First-principles data

compound & symmetry & case & theory & result \\
\hline
CuIn$_3$P$_2$Te$_2$ & P-4m2 & Fe substituting for Cu, in the growth that favours it most & r²SCAN+rVV10 with HSE06 band edges & E$_{form}$ at the VBM (q = +1) 1.07 eV; E$_{form}$ at the VBM (q = 0) 1.76 eV; E$_{form}$ at the VBM (q = -1) 3.31 eV \\
O$_4$Ra$_3$Sr & Cmmm & - & PET-MAD-S 1.6 (machine-learned potential) & lowest zone-center optical phonon frequency (negative if imaginary) -92.44 cm⁻¹ \\